DFT results

- 1:2 ordered perovskite Ta2CaBa3O9: GGA-PBEsol cell volume V (Z = 1) 216.9 Å³
- In2Au5Cu [#25]: r²SCAN volume of the conventional unit cell 142.4 Å³, number of formula units Z 1
- PdCs2H6 [#225]: DFT-LDA volume of the unit cell 657.5 Å³, number of formula units Z 4
- BiSeI [#11]: rev-vdW-DF2 unit cell volume (Z = 2) 213.9 Å³, volume per atom 35.65 Å³
- Mo8WTa3 [#71]: r²SCAN conventional cell volume (Z = 2) 389.4 Å³, volume per atom 16.23 Å³
- WIn2N2 [#194]: r2SCAN+rVV10 unit cell volume (10 atoms) 151.8 Å³
- In4P3As [P3m1]: PBEsol+D3(BJ) volume of the conventional unit cell (8 atoms) 202.4 Å³
- AlInO3 [#160]: GGA-PBEsol unit cell volume (hexagonal axes, Z = 3) 163.9 Å³, volume per atom 10.93 Å³
- MgCs2Cl4 [#139]: PBE0 cell volume 444.5 Å³, number of formula units Z 2
- NbSiC2 [#156]: MACE-MPA-0 (machine-learned potential) unit cell volume (Z = 4) 200.6 Å³, volume per atom 12.54 Å³
- ordered Hf0.5Zr0.5O2 [#65]: SevenNet-0 (machine-learned potential) cell volume V 156.4 Å³, number of atoms in the cell 12
- zinc-blende ScN [F-43m]: GGA-PBEsol unit cell volume (Z = 4) 113.5 Å³
- Cu2MgSr2Bi2O8 [#139]: DFT-LDA unit-cell volume 392.8 Å³, number of formula units Z 2
- FeLiAsO4 [#7]: r2SCAN+U cell volume (14 atoms) 187.0 Å³
- InMg2 [#141]: r²SCAN cell volume V (Z = 8) 537.1 Å³
- ZnRh2Ru [#123]: mBEEF volume of the unit cell (4 atoms) 53.40 Å³
- Li2AgAsTe4 [#121]: PET-MAD-S 1.6 (machine-learned potential) unit-cell volume 479.6 Å³, number of atoms in the cell 16
- PbMnSc [#129]: r²SCAN volume of the unit cell (Z = 2) 131.5 Å³
- Sn2SSe [#38]: rev-vdW-DF2 cell volume V 204.4 Å³, number of formula units Z 2, volume per atom 25.55 Å³
- Zn4Mg5O9 [#12]: r²SCAN unit cell volume 682.6 Å³, number of formula units Z 4, volume per atom 9.480 Å³
- TiTaCr [Imma]: r²SCAN conventional cell volume 195.7 Å³, number of atoms in the cell 12, volume per atom 16.31 Å³
- Ru3CaBaO10 [#8]: SevenNet-0 (machine-learned potential) conventional cell volume 423.9 Å³, number of atoms in the cell 30
- InAl3Sb3N [#160]: MACE-MPA-0 (machine-learned potential) conventional cell volume (hexagonal axes, 24 atoms) 594.2 Å³
- C10H18CdN4O8 [#12]: r2SCAN+rVV10 volume of the unit cell (82 atoms) 720.8 Å³, volume per atom 8.790 Å³